{"compound": "crystalline Ti3NbN4 on amorphous HfSiO4 with 4.5 O/nm² between them", "method": "r²SCAN with HSE06 band edges", "remark": "a learned potential made the glass; doubtful", "φ_Bp [eV]": 3.327}